Calculated properties

We ran r2SCAN on Sc3CoGa3Ge2 (P-62m) and found that its unit cell volume is 150.2 Å³ and its number of atoms in the cell is 9.
We ran r2SCAN on rhombohedral Ho₃ScO₆ (R-3, No. 148) and found that its unit cell volume (hexagonal axes, 60 atoms) is 830.4 Å³.
When orthorhombic Co₉Al₂Ga (Immm, No. 71) is calculated with r2SCAN, the unit cell volume (24 atoms) is 272.5 Å³.
When monoclinic Hf₃NbO₈ (P2/m, No. 10) is calculated with MACE-MPA-0 (machine-learned potential), the unit cell volume (Z = 1) is 152.1 Å³.
We ran r2SCAN+SOC on BaZnInGa2 (Imm2) and found that its unit cell volume is 237.8 Å³, its number of atoms in the cell is 10 and its volume per atom is 23.78 Å³.
We ran r2SCAN on orthorhombic Er₂Ni₂Si₃ (Cmcm, No. 63) and found that its unit cell volume (Z = 4) is 447.7 Å³ and its volume per atom is 15.99 Å³.
We ran r2SCAN on cubic VRuSi (F-43m, No. 216) and found that its unit cell volume (Z = 4) is 184.0 Å³.
When cubic Be₄Se₃O (P-43m, No. 215) is calculated with GFN1-xTB (tight binding), the unit cell volume (8 atoms) is 118.0 Å³.
We ran PBEsol on trigonal SnPbSSe (P3m1, No. 156) and found that its unit cell volume (Z = 1) is 106.8 Å³.
When cubic strontium pyrotantalate (Fd-3m, No. 227) is calculated with r2SCAN, the unit cell volume is 1205 Å³ and the number of formula units Z is 8.
We ran PET-MAD-S 1.6 (machine-learned potential) on orthorhombic Ta₃V₂W (Cmmm, No. 65) and found that its unit cell volume is 195.4 Å³ and its number of atoms in the cell is 12.
When trigonal TaTiVN₃ (P3, No. 143) is calculated with PET-OMat-S (machine-learned potential), the unit cell volume is 125.4 Å³ and the number of formula units Z is 2.